ordered Zr0.5Ti0.5Cu in Fm-3m, cubic / r2SCAN meta-GGA / first-neighbor distance r(Ti–Cu) 2.75 Å / first-neighbor distance r(Zr–Cu) 2.75 Å
RhSn4 in P3121 / r2SCAN meta-GGA / bare plasma frequency ωpl 2.27 eV / rms band velocity at the Fermi level 3.55 ×10⁵ m/s / resistivity–mean free path product (ρλ) 37.4 ×10⁻¹⁶ Ω m² / minimum unscreened plasma frequency 1.93 eV / ωp,max 2.82 eV / ρλ along the most favorable axis 25.5 ×10⁻¹⁶ Ω m²
argyrodite Ag7PSe6 / r2SCAN meta-GGA / mean Bader effective charge QB of Ag 0.31 e / mean Bader effective charge QB of P 0.53 e / mean Bader effective charge QB of Se -0.45 e
MnC2O4·3H2O in Pcca, orthorhombic / r2SCAN+U+rVV10 / E_f -1.28 eV atom⁻¹
NaUZrSe4 in Imma, orthorhombic / r2SCAN+rVV10 / magnetization 0.17 T / spin polarization at the Fermi level 83 %
LaSH in P-6m2, hexagonal / AM05 / directionally averaged hole effective mass (harmonic mean) 0.437 mₑ
Ir2B in Fdd2, orthorhombic / r2SCAN meta-GGA / ρ_calc 17.9 g/cm³
KLuS2 in R-3m, rhombohedral, (0001) surface plane, outermost layer a half layer of K, subsurface S / r2SCAN meta-GGA (remark: The ionisation energy lies outside the usual range, so it may be wrong) / average surface stress (fxx + fyy)/2 (positive in tension) -0.1 N/m
C2/c MgGeO3(110) on Fddd RuAl2(111) / r2SCAN+rVV10 / ideal work of separation 1.32 J/m^2 / minimum distance across the interface d_min 1.74 Å / interface dipole potential step ΔV -0.700 eV
ordered Ga0.8Al0.2Sb in R3m, rhombohedral / GW (G0W0 from r2SCAN) / calculated Eg (direct) 0.92 eV / QP weight at the VBM 0.76 / Z factor at the conduction band edge 0.77 / calculated band gap with SOC 0.71 eV / calculated smallest direct gap including spin–orbit coupling (SOC) 0.71 eV; vs experiment: Ga0.8Al0.2Sb (alloy, F-43m): band gap 0.94 eV (300 K, cast ingot, p-type 8.6e17 to 2.8e18 cm-3, optical)
Ca2Pd5Zn2In in P4/mbm / r2SCAN meta-GGA / calculated energy band gap 0.00 eV
Na2USnS4 in P2/m, monoclinic / r2SCAN shifted to the HSE06 gap / calculated absorption onset energy minus bandgap 0.31 eV / threshold energy for direct absorption of 10 per micrometer 2.47 eV / direct-transition absorption coefficient α(589 nm) 0.94 per μm / theoretical maximum power conversion efficiency of a 0.5 μm thick solar cell from direct absorption 17.3 %
CaPu2Se4 in I-42d, tetragonal / r2SCAN shifted to the HSE06 gap / refractive index perpendicular to the c axis at 589 nm 3.23 / index of refraction along c at a wavelength of 589 nm 3.26
Li3Mn2TiSe6 in C2/m, monoclinic / r2SCAN meta-GGA / E_f -1.17 eV atom⁻¹
Hg5ZnS2Te4 in P3m1, trigonal / GGA-PBEsol / Hill-averaged shear modulus GH 14.75 GPa / isotropic Young's modulus in the Voigt–Reuss–Hill (VRH) scheme 40.04 GPa / C11 69.73 GPa / C12 35.05 GPa / C13 32.60 GPa / C33 81.82 GPa
Cmcm CrB(010) on R-3 MgTiO3(10-14) / r2SCAN+rVV10 / minimum distance across the interface d_min 1.86 Å / interface dipole potential step ΔV 0.0567 eV